Calculated properties

Q: What does r²SCAN+rVV10 give for Ba3Zn2P4 (C2/m)?
A: The root-mean-square displacement of barium atoms along a at 298 K is 0.098 Å, the r.m.s. amplitude of vibration of barium parallel to the b axis at 298 K is 0.099 Å, the rms displacement of Ba along c at 298 K is 0.102 Å, the root-mean-square displacement of zinc atoms along a at 298 K is 0.098 Å, the r.m.s. amplitude of vibration of zinc parallel to the b axis at 298 K is 0.104 Å and the rms displacement of Zn along c at 298 K is 0.103 Å.